Calculated properties

r2SCAN + SOC run on Rb₂MnF₅ (P4/mmm) finished: Mn orbital magnetic moment (spin quantization axis along c) = -0.026 μ_B
r2SCAN + SOC run on BiGa₂CrO₆ (C2/c) finished: m_orb(Cr) for M ∥ b = -0.036 μ_B
r2SCAN + SOC run on K₂Co(OH)₆ (R3̄) finished: Co orbital magnetic moment (spin quantization axis along c) = 0.015 μ_B, Co orbital moment for magnetization along the a axis = 0.045 μ_B
r2SCAN + SOC run on Fe2RuGa (F-43m) finished: Ru orbital moment for magnetization along the a axis = 0.017 μ_B, Ga orbital moment for magnetization along the a axis = 0.003 μ_B
r2SCAN + SOC run on K₂CrS₃ (C2/c) finished: m_orb(Cr) for M ∥ b = -0.026 μ_B
r2SCAN + SOC run on Ag2TiV2Se6 (C2/m) finished: m_orb(Ti) for M ∥ b = -0.002 μ_B, m_orb(V) for M ∥ b = -0.033 μ_B
r2SCAN + SOC run on TaFeCoIn (F4̄3m) finished: Fe orbital magnetic moment (spin quantization axis along c) = 0.058 μ_B, Co orbital magnetic moment (spin quantization axis along c) = 0.083 μ_B, Fe orbital moment for magnetization along the a axis = 0.058 μ_B, Co orbital moment for magnetization along the a axis = 0.080 μ_B
r2SCAN + SOC run on V₂Ir₃Pt (Cmmm) finished: V orbital magnetic moment (spin quantization axis along c) = 0.021 μ_B, m_orb(V) for M ∥ b = 0.002 μ_B
r2SCAN + SOC run on Ni₂Pt₈Cu (C2/m) finished: m_orb(Cu) for M ∥ b = -0.007 μ_B
r2SCAN + SOC run on VAgSb (P4/nmm) finished: V orbital magnetic moment (spin quantization axis along c) = -0.010 μ_B
r2SCAN + SOC run on Cr₃GaC (Pm3̄m) finished: Cr orbital moment for magnetization along the a axis = -0.006 μ_B
r2SCAN + SOC run on Mn₂InCr₃Se₈ (R3̄m) finished: Cr orbital magnetic moment (spin quantization axis along c) = -0.004 μ_B
r2SCAN + SOC run on AgMnOTe (P4/nmm) finished: Te orbital magnetic moment (spin quantization axis along c) = 0.000 μ_B
r2SCAN + SOC run on Co₃Ir (P6₃/mmc) finished: Co orbital magnetic moment (spin quantization axis along c) = 0.106 μ_B
r2SCAN + SOC run on Y₂MnCo (R3m) finished: Co orbital moment for magnetization along the a axis = 0.023 μ_B
r2SCAN + SOC run on NiV₂S₄ (Fd3̄m) finished: Ni orbital moment for magnetization along the a axis = 0.080 μ_B, V orbital moment for magnetization along the a axis = -0.032 μ_B
r2SCAN + SOC run on La₃Co₂Ga₂ (Immm) finished: cobalt orbital moment m_orb for the [1 0 0.10] spin direction = 0.073 μ_B
r2SCAN + SOC run on YCo₃Ni₂ (P6/mmm) finished: Co orbital magnetic moment (spin quantization axis along c) = 0.104 μ_B, Ni orbital magnetic moment (spin quantization axis along c) = 0.047 μ_B, Co orbital moment for magnetization along the a axis = 0.084 μ_B, Ni orbital moment for magnetization along the a axis = 0.056 μ_B
r2SCAN + SOC run on TaCo4B2 (Cmmm) finished: B orbital moment for magnetization along the a axis = -0.001 μ_B
r2SCAN + SOC run on FeSn₄ (I4/mmm) finished: Fe orbital magnetic moment (spin quantization axis along c) = 0.087 μ_B, m_orb(Fe) for M ∥ [110] = 0.067 μ_B
r2SCAN + SOC run on AgNiSe₂ (P6₃/mmc) finished: Ni orbital magnetic moment (spin quantization axis along c) = 0.043 μ_B, Ni orbital moment for magnetization along the a axis = 0.047 μ_B
r2SCAN + SOC run on cubic Laves phase YCo₂ finished: Y orbital moment for magnetization along the a axis = -0.009 μ_B, Co orbital moment for magnetization along the a axis = 0.080 μ_B
r2SCAN + SOC run on Ti₂VRh (P4/mmm) finished: V orbital magnetic moment (spin quantization axis along c) = -0.016 μ_B, Rh orbital magnetic moment (spin quantization axis along c) = 0.002 μ_B, V orbital moment for magnetization along the a axis = -0.016 μ_B, Rh orbital moment for magnetization along the a axis = 0.000 μ_B
r2SCAN + SOC run on FeCo6Ni (Amm2) finished: Ni orbital magnetic moment (spin quantization axis along c) = 0.043 μ_B, Ni orbital moment for magnetization along the a axis = 0.039 μ_B
r2SCAN + SOC run on Y3FeB7 (Cmcm) finished: Fe orbital magnetic moment (spin quantization axis along c) = 0.004 μ_B, m_orb(Fe) for M ∥ b = 0.004 μ_B
r2SCAN + SOC run on MnFe7 (Im-3m) finished: Mn orbital moment for magnetization along the a axis = -0.008 μ_B
r2SCAN + SOC run on CrCo₂Pd₆ (Fmmm) finished: m_orb(Co) for M ∥ b = 0.091 μ_B, Co orbital magnetic moment (spin quantization axis along c) = 0.075 μ_B
r2SCAN + SOC run on Ti₂Cr₃Mn (R3̄m) finished: Ti orbital magnetic moment (spin quantization axis along c) = -0.003 μ_B, Ti orbital moment for magnetization along the a axis = -0.001 μ_B
r2SCAN + SOC run on Fe14NiRh (Cmmm) finished: Ni orbital moment for magnetization along the a axis = 0.064 μ_B, m_orb(Ni) for M ∥ b = 0.059 μ_B
r2SCAN + SOC run on Li2VF4 (Imma) finished: V orbital moment for magnetization along the a axis = -0.024 μ_B, V orbital magnetic moment (spin quantization axis along c) = -0.023 μ_B
r2SCAN + SOC run on TiNbMnCo (P4mm) finished: Ti orbital magnetic moment (spin quantization axis along c) = -0.002 μ_B, Nb orbital magnetic moment (spin quantization axis along c) = -0.003 μ_B, Mn orbital magnetic moment (spin quantization axis along c) = 0.000 μ_B, Co orbital magnetic moment (spin quantization axis along c) = 0.046 μ_B, Nb orbital moment for magnetization along the a axis = -0.003 μ_B
r2SCAN + SOC run on Zr6MnAu2 (P-62m) finished: Au orbital magnetic moment (spin quantization axis along c) = 0.007 μ_B, Au orbital moment for magnetization along the a axis = 0.005 μ_B